First-principles data

## Fe2Pt3Au (#123)
DFT (r2SCAN) results
volume of the unit cell (Z = 1): 88.62 Å³

## ScAlN2 (#12)
DFT (r2SCAN) results
volume of the unit cell: 185.2 Å³
number of formula units Z: 4

## ZrTaMoSi6 (#3)
SCAN results
volume of the unit cell (9 atoms): 131.5 Å³

## Pb4Sn3S6Se (#8)
DFT (r2SCAN) results
volume of the unit cell (28 atoms): 743.6 Å³
volume per atom: 26.56 Å³

## UNiBi2 (#129)
DFT (r2SCAN) results
remark: not the ground state; doubtful
volume of the unit cell: 194.6 Å³
number of atoms in the cell: 8

## CoCu2Al (#12)
DFT (r2SCAN) results
volume of the unit cell (Z = 2): 94.15 Å³

## CsPb26Se26Br (#225)
DFT (r2SCAN) results
volume of the unit cell (216 atoms): 6497 Å³

## ordered Mg0.5Zn0.5O (#33)
rigid-ion Morse (force field) results
volume of the unit cell (16 atoms): 189.6 Å³

## GeZn6O7 (#12)
DFT (LDA) results
volume of the unit cell: 273.6 Å³
number of formula units Z: 2
volume per atom: 9.773 Å³

## BaZnSi3 (#119)
PET-MAD-S 1.6 (machine-learned potential) results
volume of the unit cell (Z = 2): 203.1 Å³

## CdSnS2 (P4/mmm)
vdW-DF-cx results
volume of the unit cell (4 atoms): 87.35 Å³

## ordered SnS0.75Te0.25 (#65)
DFT (r2SCAN) results
volume of the unit cell (16 atoms): 423.2 Å³

## Ni3AuGe6 (R-3m)
DFT (r2SCAN) results
volume of the unit cell (hexagonal axes, Z = 3): 470.4 Å³
volume per atom: 15.68 Å³

## ordered Zr2Si0.25Ge0.75 (#89)
DFT (PBEsol) results
volume of the unit cell (12 atoms): 231.5 Å³
volume per atom: 19.30 Å³

## RbTe2O6 (#227)
SevenNet-0 (machine-learned potential) results
volume of the unit cell: 1165 Å³
number of atoms in the cell: 72

## Ca3MgTe4 (#65)
r2SCAN+rVV10 results
volume of the unit cell (Z = 2): 487.8 Å³

## In4NPAs2 (P3m1)
DFT (PBEsol) results
volume of the unit cell: 192.5 Å³
number of atoms in the cell: 8

## hexagonal zinc telluride (#186)
DFT (PBEsol) results
volume of the unit cell (Z = 2): 111.8 Å³

## CuSi2P3 (#44)
DFT (r2SCAN) results
volume of the unit cell (Z = 2): 214.2 Å³

## hexagonal gallium telluride
HSE06+D3 results
volume of the unit cell (8 atoms): 230.5 Å³
volume per atom: 28.81 Å³

## Th2Si(P2O7)3 (#176)
DFT (r2SCAN) results
volume of the unit cell (60 atoms): 914.4 Å³

## NaAlTe2 (I4/mcm)
SCAN results
volume of the unit cell: 465.3 Å³
number of atoms in the cell: 16

## Sc3ZrTc8 (P3m1)
DFT (r2SCAN) results
volume of the unit cell (Z = 1): 202.0 Å³

## MnPb2 (#140)
hybrid DFT (HSE06) results
remark: not the ground state
volume of the unit cell: 310.8 Å³
number of formula units Z: 4